r²SCAN+rVV10 run on KCd₂Sb₂ (0 0 1) [I4/mmm] finished: E_vac − EF = 2.95 eV
r²SCAN run on CaAu₃Al₇ (112̄3) [R3̄c], outermost layer Al, subsurface Al and 2 Al finished: E_vac − EF = 4.31 eV
r²SCAN run on Nb3Cr3C [Fd-3m], (100) surface, ending in Cr2C2 over 2 Cr finished: E_vac − EF = 4.59 eV
r²SCAN+rVV10 run on CaAuIn₂ (1 7 0) [Cmcm] finished: E_vac − EF = 3.52 eV
r²SCAN run on ZrTiAs (1 1 4) [I4/mmm] finished: E_vac − EF = 3.54 eV
r²SCAN run on TiV3C4 [R-3m], (01-18) surface finished: E_vac − EF = 4.12 eV
r²SCAN+SOC run on Sc₅TiAs₆ (0 1 0) [C2/m], 11.4 Å film finished: E_vac − EF = 3.81 eV
r²SCAN run on SrPdGe₃ (0 0 1) [I4mm], outermost layer Pd, subsurface 2 Ge finished: E_vac − EF = 4.52 eV
r²SCAN run on CaCu5-type LaCo5 [P6/mmm], (10-11) surface, ending in Co over Co and LaCo2 finished: E_vac − EF = 3.89 eV
PBEsol run on Tm2CoIn8 [P4/mmm], (112) surface, no spin finished: E_vac − EF = 4.09 eV
r²SCAN run on TmPd₂Si₂ (1 0 3) [I4/mmm], outermost layer Pd, subsurface Si finished: E_vac − EF = 4.22 eV
r²SCAN run on La₄PtAu₃ (0 0 1) [Pmm2], outermost layer La, subsurface Au finished: E_vac − EF = 2.70 eV
r²SCAN run on Tb₅Tl₃ (1 1 0) [I4/mcm], outermost layer Tb₂Tl₂, subsurface 2 Tb finished: E_vac − EF = 3.85 eV
r²SCAN run on Cu₃AsO₄ (1 1 0) [P4̄3m], outermost layer CuAsO₂, subsurface O finished: E_vac − EF = 4.81 eV
r²SCAN run on Ni3N [P6322], (10-10) surface, ending in Ni2N over 2 Ni finished: E_vac − EF = 4.88 eV
WC run on ordered Sb₂Se₁.₅Te₁.₅, Sn_Sb center (site 1 of 4) in a sheet, 12.5% Sn (remark: doubtful) finished: E_vac − EF = 5.07 eV
r²SCAN run on W₃Si₄ (1 0 1) [I4/mmm], outermost layer Si, subsurface W, Si, W, Si and W finished: E_vac − EF = 4.61 eV
rev-vdW-DF2 run on Sc₂Pd₂Sn (1 0 0) [P4/mbm], 7.5 Å film finished: E_vac − EF = 3.84 eV
r²SCAN run on CaLaRh₂N₂ (1 0 0) [P4̄m2], outermost layer half a plane of CaLaN, subsurface Rh₂N finished: E_vac − EF = 2.16 eV
r²SCAN run on V₈GaC₄ (1 0 0) [C2/m] finished: E_vac − EF = 4.09 eV
r²SCAN run on Pt5ZnAs [P4/mmm], (101) surface, ending in Pt over Pt and ZnAs finished: E_vac − EF = 5.02 eV
r²SCAN+rVV10 run on PtSbAs (1 0 0) [Pbca] finished: E_vac − EF = 4.98 eV
r²SCAN+rVV10 run on Y₃InTe₂ (0 1 0) [Immm] finished: E_vac − EF = 3.57 eV
r²SCAN run on TbCu₄Al₈ (1 0 1) [I4/mmm], outermost layer half a plane of Al, subsurface TbCu₂Al₂ finished: E_vac − EF = 4.12 eV
r²SCAN run on MgAu₄Al (2 0 1̄) [C2/m], outermost layer half a plane of Au, subsurface Au and Al finished: E_vac − EF = 4.69 eV
HSE06 run on ordered RuGe₀.₅Si₀.₅ (1 1 0) [Fm3̄m], 8.4 Å film finished: E_vac − EF = 4.85 eV
r²SCAN run on HoZnIn (112̄4) [P6₃/mmc] finished: E_vac − EF = 3.77 eV
r²SCAN run on ordered Hf₀.₅Zr₁.₅Ga (0 0 1) [Fmm2], outermost layer Hf, subsurface 2 Ga finished: E_vac − EF = 3.52 eV
r²SCAN+rVV10 run on Mg₄In₅ (0 1 0) [Cmmm] finished: E_vac − EF = 4.39 eV
r²SCAN run on Pd₃Pt₂In₃ (2 2 1) [Cmmm] finished: E_vac − EF = 4.70 eV
r²SCAN+rVV10 run on Ta₃W₂ (1 1 2) [I4/mmm] finished: E_vac − EF = 4.43 eV
r²SCAN run on Ni5O6 [C2/m], (131) surface, ending in O over Ni5O4 finished: E_vac − EF = 4.91 eV